Calculated properties

C40 niobium digermanide by r2SCAN => density of states at the Fermi level 0.47 per eV per atom
Ta4Mo3Mn (space group P4/mmm) by r2SCAN => density of states at the Fermi level 0.55 per eV per atom
TiV3C (space group Pnma) by r2SCAN => density of states at the Fermi level 0.68 per eV per atom
Pt2ZnIn (space group I4/mmm) by r2SCAN => density of states at the Fermi level 0.22 per eV per atom
PrCoIn5 (space group P4/mmm) by r2SCAN => density of states at the Fermi level 0.33 per eV per atom
Zr2CoCu (space group Fm-3m) by r2SCAN => density of states at the Fermi level 0.64 per eV per atom
In4Sb3Se (space group I-42m) by r²SCAN+rVV10 => density of states at the Fermi level 0.26 per eV per atom
LaNi5Si3 (space group Cmcm) by r2SCAN => density of states at the Fermi level 0.42 per eV per atom
Sc3Zr3IrTe2 (space group P-62m) by r2SCAN => density of states at the Fermi level 0.94 per eV per atom
Mg5RhAu6 (space group Immm) by r2SCAN => density of states at the Fermi level 0.33 per eV per atom
LaPd2Ga3 (space group P6/mmm) by r2SCAN => density of states at the Fermi level 0.38 per eV per atom
Zr3Zn4In2 (space group C2/m) by r2SCAN => density of states at the Fermi level 0.42 per eV per atom
Y3Ir3Zn (space group Cmcm) by r2SCAN => density of states at the Fermi level 0.54 per eV per atom
LaY2In (space group Imm2) by r2SCAN => density of states at the Fermi level 0.85 per eV per atom
TiNi2Pd3 (space group Cmmm) by r2SCAN => density of states at the Fermi level 0.79 per eV per atom
Ag2Zn5 (space group R-3m) by r2SCAN => density of states at the Fermi level 0.20 per eV per atom